- Ir2Ni [Pnma], neutral Ni vacancy, 24-atom cell, Ir-rich: PBEsol formation energy E_f 2.03 eV
- Cd3Zn3SeTe5 [P3m1], neutral Cd-on-Te antisite (site 5 of 5), 36-atom cell, from the pure elements: LDA (remark: doubtful: it includes the strain energy of another functional's geometry) formation energy E_f 2.70 eV
- SnGe5Te6 [Pm, #6], neutral tellurium interstitial (Te_i), 24-atom cell, from the pure elements: SOGGA11 (remark: doubtful: it includes the strain energy of another functional's geometry) formation energy E_f 1.28 eV
- NaSrCuF6 [P312], neutral Ar interstitial, 27-atom cell, from the pure elements: PBEsol formation energy E_f 1.24 eV
- Nb4O5 [P42/nmc], neutral O vacancy, site 2a at 0.75 0.25 0.75, O-rich: r2SCAN formation energy E_f 4.52 eV
- Eu3NbO6 [P21/c, #14], neutral europium-site vacancy (VEu), site 2a at 0 0 0, Eu-rich: r2SCAN formation energy E_f 3.69 eV
- Y8CGe3Te4 [R-3m, #166], neutral tellurium-site vacancy (VTe) (site 1 of 2), 32-atom cell, from the pure elements: r2SCAN+rVV10 (remark: doubtful) formation energy E_f 3.22 eV
- HgZn3S3Se [R3m, #160], neutral antisite mercury on the sulfur sublattice (HgS) (site 3 of 3), 32-atom cell, from the pure elements: OFR2 (remark: doubtful: it includes the strain energy of another functional's geometry) formation energy E_f 2.68 eV
- NaAlSe2 [C2/m, #12], neutral selenium-site vacancy (VSe) (4-fold site), 32-atom cell, from the pure elements: LDA (remark: doubtful: it includes the strain energy of another functional's geometry) formation energy E_f 3.09 eV
- LiH3NI [P21, #4], neutral hydrogen-site vacancy (VH) (site 2 of 3), 48-atom cell, from the pure elements: LDA (remark: doubtful: it includes the strain energy of another functional's geometry) formation energy E_f 3.09 eV
- Sr2Ir4SnSb3 [P-4m2, #115], neutral antisite antimony on the iridium sublattice (SbIr) (site 3 of 3), 30-atom cell, from the pure elements: HSE06 (remark: doubtful: it includes the strain energy of another functional's geometry) formation energy E_f 1.79 eV
- Ba3Al2Si2 [Immm, #71], neutral aluminum-site vacancy (VAl), Al-rich: r2SCAN formation energy E_f 1.61 eV